## UIr3B2 [P6/mmm, hexagonal]
DFT-r2SCAN results
ΔH_f: -0.6 eV per atom